Simulation summary

Formula; Space group; System; Functional; Remark; Result
Mn3CuN; P-4m2; on the lattice of Mn3GaN; r2SCAN; -; magnetic moment 0.0 μ_B/atom
orthorhombic Cu2Tl2STe; #38; -; MGGAC; doubtful; hole effective mass (harmonic mean over directions) 0.391 mₑ
Y2CuInS4; Cmcm; at 300 K; r2SCAN; -; "median vg of heat-carrying phonons along the direction of lowest κ 1.4 km/s; median relaxation time of heat-carrying phonons along the lowest-κ direction 11 ps"
orthorhombic AgLaBaSe3; #62; -; HSE06; -; "theoretical smallest direct gap 2.04 eV; theoretical band gap including spin-orbit coupling 2.01 eV"